DFT results

PET-OMAD-S+D3(BJ) (machine-learned potential) predicts that BiSb3SeTe5 (Cm) has a conventional cell volume (Z = 2) of 586.2 Å³.
RPBE gives kotulskite (PdTe) (P63/mmc) a conventional cell volume of 90.27 Å³ and a number of atoms in the cell of 4.
r²SCAN gives Yb3Tl2H2 (I4/mmm) a conventional cell volume (14 atoms) of 286.6 Å³ and a volume per atom of 20.47 Å³.
r²SCAN gives Mg2ZrSn (Fm-3m) a conventional cell volume (16 atoms) of 351.2 Å³.
PBEsol gives Nb4Zn3Al6Si3 (Pmm2) a conventional cell volume (Z = 1) of 239.9 Å³.
PET-OMat-S (machine-learned potential) gives Ca4NiAu3 (Pmm2) a conventional cell volume of 199.0 Å³ and a number of atoms in the cell of 8.
MACE-MPA-0 (machine-learned potential) gives RuIrO4 (P-421m) a conventional cell volume (Z = 2) of 132.4 Å³.
ωB97X gives BeHgSn2As4 (I-42m) a conventional cell volume (16 atoms) of 399.2 Å³ and a volume per atom of 24.95 Å³.
r²SCAN predicts that BaZn2O3 (Cmc21) has a conventional cell volume (Z = 4) of 357.4 Å³.
SevenNet-0 (machine-learned potential) predicts that TiRhCu (Cmcm) (remark: doubtful: it relaxed to a cell whose proportions differ from the given one's by over 8%) has a conventional cell volume (Z = 4) of 167.8 Å³ and a volume per atom of 13.98 Å³.
r²SCAN gives CuTaMoO6 (R3) a conventional cell volume (hexagonal axes, 27 atoms) of 320.5 Å³ and a volume per atom of 11.87 Å³.
MS2 gives KSb (P21/c) a conventional cell volume of 615.8 Å³ and a number of atoms in the cell of 16.
r²SCAN predicts that Ni3Pt7 (C2/m) has a conventional cell volume of 282.0 Å³, a number of formula units Z of 2 and a volume per atom of 14.10 Å³.
r²SCAN predicts that LiAc2NbO6 (P21/c) has a conventional cell volume of 268.6 Å³ and a number of atoms in the cell of 20.
PET-OMAD-S (machine-learned potential) predicts that ZrSi2CGe2 (P3m1) has a conventional cell volume of 97.44 Å³, a number of formula units Z of 1 and a volume per atom of 16.24 Å³.
rev-vdW-DF2 gives PtZrSnSe6 (P312) a conventional cell volume (Z = 1) of 228.5 Å³.
r2SCAN+rVV10 gives Ga3Al2O6(AsO4) (Pmn21) a conventional cell volume of 390.1 Å³ and a number of atoms in the cell of 32.
HSE03 gives TaNb3AsP3 (Cm) a conventional cell volume of 257.0 Å³ and a number of atoms in the cell of 16.
PBEsol predicts that Cu3Sn (I4/mmm) has a conventional cell volume (8 atoms) of 110.3 Å³.
LDA gives CdSb2 (Pa-3) a conventional cell volume (Z = 4) of 330.4 Å³ and a volume per atom of 27.53 Å³.
r²SCAN gives ZrTa3C4 (I4/mmm) a conventional cell volume (Z = 2) of 184.2 Å³.
r²SCAN predicts that Sn4SSe2Te (C2/m) has a conventional cell volume of 443.9 Å³ and a number of formula units Z of 2.
HSE06 predicts that MgSc2Ti (P4/mmm) has a conventional cell volume of 88.73 Å³ and a number of atoms in the cell of 4.
LDA gives NaYCdN2 (P-4m2) a conventional cell volume of 94.36 Å³ and a number of formula units Z of 1.
MACE-MPA-0 (machine-learned potential) predicts that Zn4TeO7 (F-43m) has a conventional cell volume (Z = 4) of 662.7 Å³.
HSE06 gives BaNb2O3(AsO4)2 (R-3c) a conventional cell volume (hexagonal axes, Z = 6) of 1438 Å³.
EAM (force field) predicts that Fe2Pt3Co (C2/m) has a conventional cell volume of 154.1 Å³ and a number of atoms in the cell of 12.
PET-MAD-S 1.6 (machine-learned potential) gives Ti3CN2 (Cmmm) a conventional cell volume (24 atoms) of 234.5 Å³.
HISS predicts that SrAg2PbGe (Imm2) has a conventional cell volume of 245.1 Å³ and a number of atoms in the cell of 10.
r²SCAN predicts that Ba3(BO3)2 (Cmc21) has a conventional cell volume of 790.2 Å³, a number of atoms in the cell of 44 and a volume per atom of 17.96 Å³.
PBEsol predicts that GeB2Se4 (I422) has a conventional cell volume of 267.0 Å³ and a number of formula units Z of 2.
r²SCAN gives Ba2GaTaO6 (P-3m1) a conventional cell volume of 406.8 Å³, a number of atoms in the cell of 30 and a volume per atom of 13.56 Å³.